Crystal	Space group	Method	Result
Pb2SrBaO6	No. 123	r2SCAN meta-GGA	unit cell volume 155.4 Å³; number of formula units Z 1
Ge2Si3	No. 12	Tersoff (force field)	cell volume V 420.4 Å³; number of atoms in the cell 20; volume per atom 21.02 Å³
ScSiTe3	No. 148	rev-vdW-DF2	unit cell volume (hexagonal axes, Z = 6) 906.6 Å³; volume per atom 30.22 Å³
CrK2Se2	No. 71	r2SCAN meta-GGA	unit-cell volume (10 atoms) 282.2 Å³; volume per atom 28.22 Å³
Sc4Ru2PdSn	R-3m	r2SCAN meta-GGA	unit-cell volume (hexagonal axes) 432.0 Å³; number of formula units Z 3
HfZrPt12In2	I4/mmm	HSE06 hybrid DFT	cell volume (32 atoms) 514.2 Å³; volume per atom 16.07 Å³
tin selenide	No. 186	rev-vdW-DF2	unit-cell volume 233.4 Å³; number of atoms in the cell 8
B2 GaCo	-	DFT (PBEsol)	conventional cell volume 22.90 Å³; number of formula units Z 1; volume per atom 11.45 Å³
Pb4Ge3Sn	No. 160	r2SCAN meta-GGA	unit-cell volume (hexagonal axes) 803.2 Å³; number of formula units Z 3; volume per atom 33.47 Å³
Sn3In3Cu4	No. 156	DFT (PBEsol)	cell volume 196.6 Å³; number of atoms in the cell 10
SnCa2Ba3S6	No. 5	GAM	unit cell volume 714.7 Å³; number of formula units Z 2
Mn5NaCl12	No. 12	r2SCAN+U+rVV10	unit cell volume (Z = 2) 826.2 Å³
ZnPt2Si2	C2/m	r2SCAN+SOC	unit-cell volume (10 atoms) 160.1 Å³
HZO	No. 59	DFT-LDA	unit cell volume 128.3 Å³; number of atoms in the cell 12
monoclinic germanium phosphide	-	BEEF-vdW	unit cell volume 579.1 Å³; number of formula units Z 12; volume per atom 24.13 Å³
HfZr2N3	P-3m1	r2SCAN meta-GGA	cell volume V (Z = 1) 71.45 Å³; volume per atom 11.91 Å³